Computed values

Calculations on AgPdTeO6 (space group No. 163) with r²SCAN (remark: has imaginary modes; without LO-TO splitting) yield a highest phonon wavenumber at q = 0 (without LO–TO splitting) of 646 cm⁻¹.
Calculations on Sc3Fe2Ge3 (space group No. 63) with r²SCAN yield a maximum local spin magnetic moment μ_spin within a sphere of 2.32 μ_B and an energy by which the best altermagnetic configuration is favored over the best non-altermagnetic one of -61 meV per magnetic atom.
Calculations on Mg4HfNb3N8 (space group No. 166) with r²SCAN yield a calculated band gap with SOC of 0.00 eV.
With r²SCAN, we obtain for CsSrRhF6 (space group No. 74) a 5p-projected electron count per Cs site in the occupied bands of 6.0, an occupied Cs 5p band centre relative to the VBM of -6.39 eV, a 4d-projected electron count per Rh site in the occupied bands of 7.1, an occupied Rh 4d band centre relative to the VBM of -1.93 eV, a 2p-projected electron count per F site in the occupied bands of 5.7 and an occupied F 2p band centre relative to the VBM of -3.85 eV.